| crystal | space group | theory | remark | result |
|---|---|---|---|---|
| CuVO3 | Pnma | r²SCAN+U, harmonic, at constant volume | - | harmonic heat capacity at 298 K by r2SCAN+U 95.0 J/(mol K) |
| monoclinic Cu3(SeO3)2Br2 | C2/m, #12 | r²SCAN+rVV10 | - | isochoric heat capacity (50 K) 78 J/(mol K); isochoric heat capacity (100 K) 147 J/(mol K); isochoric heat capacity (200 K) 221 J/(mol K); isochoric heat capacity (298 K) 260 J/(mol K); isochoric heat capacity (600 K) 303 J/(mol K); isochoric heat capacity (1000 K) 316 J/(mol K) |
| Mg3RhZn | Pmmn | r2SCAN | - | energy above hull 75 meV/atom; cohesive energy 2.69 eV/atom; states at Fermi level 0.39 per eV per atom; unenhanced Sommerfeld coefficient 4.65 mJ/(mol K²); density 4.43 g/cm³ |
| amorphous W74Ni26 | - | r2SCAN | a learned potential made the glass | vibrational entropy at 300 K 4.32 k_B per atom; zero-point energy 28.4 meV/atom |
| orthorhombic Ca2Au3In4Si2 | Cmmm, #65 | r2SCAN | - | energy above hull 39 meV/atom; cohesive energy 3.53 eV/atom; states at Fermi level 0.35 per eV per atom; unenhanced Sommerfeld coefficient 9.0 mJ/(mol K²); density 7.87 g/cm³; formation energy with spin-orbit coupling -0.514 eV/atom |
| tetragonal Ta3Pt5 | P4/mmm, #123 | r2SCAN | - | energy above hull 64 meV/atom; cohesive energy 7.26 eV/atom; states at Fermi level 0.60 per eV per atom; unenhanced Sommerfeld coefficient 11.28 mJ/(mol K²); density 19.25 g/cm³; formation energy with spin-orbit coupling -0.712 eV/atom |
| orthorhombic CsTe | Pbam, #55 | PBEsol | - | lowest optical phonon at the zone centre (negative if imaginary) 22.02 cm⁻¹; mean linear thermal expansion coefficient at 300 K 39.86 10⁻⁶/K; mean Grüneisen parameter at 300 K 1.698; heat capacity at constant pressure at 300 K 52.38 J/(mol K); entropy at 298.15 K 113.62 J/(mol K) |
| tetragonal BaMg4Sn2 | P4_2/mnm, #136 | r2SCAN | - | energy above hull 19 meV/atom; cohesive energy 2.60 eV/atom; states at Fermi level 0.40 per eV per atom; unenhanced Sommerfeld coefficient 6.51 mJ/(mol K²); density 4.06 g/cm³; formation energy with spin-orbit coupling -0.398 eV/atom |
| monoclinic Rb2TlPa3Se8 | Cm, #8 | r²SCAN+rVV10 | - | energy above hull 105 meV/atom; cohesive energy 4.72 eV/atom; states at Fermi level 0.34 per eV per atom; unenhanced Sommerfeld coefficient 11.2 mJ/(mol K²); density 5.77 g/cm³; formation energy with spin-orbit coupling -1.419 eV/atom |
| monoclinic Tm4Ni2InGe4 | C2/m, #12 | r2SCAN | - | energy above hull 0.0 meV/atom; states at Fermi level 0.28 per eV per atom; unenhanced Sommerfeld coefficient 7.2 mJ/(mol K²); density 9.54 g/cm³ |
| Y5TeS4 | C2/m | r2SCAN | - | energy above hull 59 meV/atom; cohesive energy 5.55 eV/atom; states at Fermi level 0.46 per eV per atom; unenhanced Sommerfeld coefficient 10.7 mJ/(mol K²); density 5.13 g/cm³; formation energy with spin-orbit coupling -2.075 eV/atom |
| hexagonal HfPdZn | P-62m, #189 | r2SCAN | - | energy above hull 17 meV/atom; cohesive energy 4.54 eV/atom; states at Fermi level 0.54 per eV per atom; unenhanced Sommerfeld coefficient 3.84 mJ/(mol K²); density 11.51 g/cm³; formation energy with spin-orbit coupling -0.566 eV/atom |
| orthorhombic BaRhIn | Pnma, #62 | r2SCAN | - | energy above hull 30 meV/atom; cohesive energy 3.77 eV/atom; states at Fermi level 0.51 per eV per atom; unenhanced Sommerfeld coefficient 3.63 mJ/(mol K²); density 7.61 g/cm³ |
| trigonal Rh4NiCu | P3m1, #156 | PBEsol+DMFT | - | electronic heat capacity coefficient γ 44.934 mJ/(mol K²) |
| monoclinic SrAuCrTe3 | P2_1/m, #11 | r²SCAN+rVV10 | - | energy above hull 85 meV/atom; cohesive energy 3.64 eV/atom; states at Fermi level 0.05 per eV per atom; unenhanced Sommerfeld coefficient 0.72 mJ/(mol K²); density 7.31 g/cm³; formation energy with spin-orbit coupling -0.792 eV/atom |
| monoclinic Ti3NbO8 | P2/m, #10 | r²SCAN+U | - | energy above hull 17 meV/atom; states at Fermi level 0.32 per eV per atom; unenhanced Sommerfeld coefficient 9.1 mJ/(mol K²); density 4.67 g/cm³ |